DFT results

Task: estimate the DFT-HSE06 result for CaZnGe2N4 (I-4) (remark: doubtful).
Answer: hole effective mass m_h* harmonically averaged over directions 1.693 m_0

Task: estimate the DFT-PBEsol result for TiMnIrSn (F-43m) (remark: doubtful: the gap is so narrow that the bands may be inverted).
Answer: hole effective mass m_h* harmonically averaged over directions 0.262 m_0

Q: What does DFT-r2SCAN give for Y2Sc2InN5 (R3m)?
A: The hole effective mass m_h* harmonically averaged over directions is 0.434 m_0.

Task: estimate the r²SCAN+D3(BJ) result for As2O3 (R3m) ([1-100] axis strained uniaxially by -1%).
Answer: hole effective mass m_h* harmonically averaged over directions 1.150 m_0, strain energy per atom 0.741 meV atom⁻¹ and axial stress under uniaxial loading (tensile positive) -1.317 GPa

Task: estimate the DFT-r2SCAN result for NiAs-type MgTe (biaxially strained by +4.5% in the (0001) plane).
Answer: hole effective mass m_h* harmonically averaged over directions 0.301 m_0, strain energy per atom 33.25 meV atom⁻¹ and avg. in-plane stress (+ = tension) 4.216 GPa

Task: estimate the DFT-r2SCAN result for Sn2OFBr (Cmme).
Answer: hole effective mass m_h* harmonically averaged over directions 1.507 m_0

Task: estimate the r²SCAN+D3(BJ) result for C7H5Br2NO2 (P-1) ([001] axis strained uniaxially by -1%).
Answer: hole effective mass m_h* harmonically averaged over directions 2.755 m_0

Task: estimate the rVV10 result for Mg2Pb4I11Br (Pm).
Answer: hole effective mass m_h* harmonically averaged over directions 0.696 m_0, G_Hill 7.42 GPa, E_Hill 19.49 GPa and ν_H 0.313